Simulation summary

KKrTeF7 (Cmcm); DFT (r2SCAN); volume of the conventional unit cell (Z = 4): 816.0 Å³
IrKTe2 (P-3m1, trigonal); LDA+SOC; volume of the conventional unit cell (4 atoms): 107.0 Å³
Ge3In7 (P-3m1, trigonal); DFT (r2SCAN); volume of the conventional unit cell (80 atoms): 2108 Å³
Ba2FeO4 (P21/c); DFT (r2SCAN); volume of the conventional unit cell: 472.6 Å³; number of formula units Z: 4
In3Mg2S6 (P1, triclinic); hybrid DFT (HSE06); volume of the conventional unit cell: 584.1 Å³; number of formula units Z: 2; volume per atom: 26.55 Å³
C11H9F2NO3 (P2_1, monoclinic); r2SCAN+rVV10; volume of the conventional unit cell: 491.9 Å³; number of formula units Z: 2
marcasite-type FeSe2 (Pnnm); DFT (PBEsol); volume of the conventional unit cell (Z = 2): 95.26 Å³; volume per atom: 15.88 Å³
AgNiO2 (silver nickelate) (C2/c, monoclinic); DFT (PBEsol); volume of the conventional unit cell: 178.7 Å³; number of atoms in the cell: 16
NaPO3 (sodium metaphosphate) (P3_1, trigonal); hybrid DFT (HSE06); volume of the conventional unit cell: 220.5 Å³; number of formula units Z: 3
EuO (europium monoxide) (Fm-3m, cubic); MACE-MPA-0 (machine-learned potential); volume of the conventional unit cell: 131.4 Å³; number of formula units Z: 4; volume per atom: 16.42 Å³
TiTe (P4/nmm); rev-vdW-DF2 (remark: doubtful: it relaxed to a cell whose proportions differ from the given one's by over 8%); volume of the conventional unit cell: 88.94 Å³; number of atoms in the cell: 4
Fe3O4 (iron(II,III) oxide) (Imma, orthorhombic); r2SCAN+U; volume of the conventional unit cell: 606.5 Å³; number of atoms in the cell: 56; volume per atom: 10.83 Å³